Computed values

Compound & Space group & Method & Result \\
\hline
InAgPdPt & Pmmm, No. 47 & r²SCAN & unit-cell volume (4 atoms) 66.51 Å³ \\
MgSbSe$_3$ & R-3, No. 148 & PBEsol+D3 & volume of the conventional unit cell (hexagonal axes, Z = 6) 767.2 Å³ \\
Pt3Al & P4/mbm & TM & unit cell volume (16 atoms) 232.6 Å³ \\
Cu2SnS3 & Cc & WC & cell volume (Z = 4) 476.2 Å³ \\
AlB2-type MgB$_2$ & P6/mmm, No. 191 & PET-OMAD-S (machine-learned potential) & unit-cell volume (3 atoms) 28.44 Å³; volume per atom 9.480 Å³ \\
Co$_3$Si$_2$ & P-6m2, No. 187 & PET-OMat-S (machine-learned potential) & unit-cell volume 59.33 Å³; number of atoms in the cell 5 \\
InVP2Br2 & P-6m2 & vdW-DF-cx & unit cell volume (6 atoms) 138.5 Å³; volume per atom 23.08 Å³ \\
CuCoW$_4$ & R-3m, No. 166 & PET-OMat-S (machine-learned potential) & unit cell volume (hexagonal axes, Z = 3) 290.6 Å³ \\
β-Sn3N4 & P63/m & r²SCAN & unit cell volume 233.1 Å³; number of atoms in the cell 14 \\
NbTaN$_2$ & P-6m2, No. 187 & PET-MAD-S 1.6 (machine-learned potential) & cell volume V 43.28 Å³; number of formula units Z 1; volume per atom 10.82 Å³ \\
Zn2GaIn3O8 & Cm & SevenNet-l3i5 (machine-learned potential) & conventional cell volume (28 atoms) 359.7 Å³ \\
rhombohedral EuOF & - & PET-OMat-S (machine-learned potential) & cell volume V (hexagonal axes) 264.2 Å³; number of atoms in the cell 18 \\